First-principles data

DFT-r2SCAN gives FeNi₄Ga (space group C2/m) (remark: metallic, and in good metals electrons carry most of the heat) a Pugh's ductility index (B/G) of 2.63, a longitudinal wave speed cL of 5.72 km s⁻¹, a vt of 2.87 km s⁻¹, a mean sound speed of 3.22 km s⁻¹, a Debye temperature of 429 K and a minimal lattice thermal conductivity (k_min) of 1.3 W/(m K).
DFT-r2SCAN gives BaSrZn₂O₂Te₂ (space group P3m1) a Pugh's ductility index (B/G) of 1.98, a longitudinal wave speed cL of 3.91 km s⁻¹, a vt of 2.14 km s⁻¹, a mean sound speed of 2.39 km s⁻¹, a Debye temperature of 244 K and a minimal lattice thermal conductivity (k_min) of 0.54 W/(m K).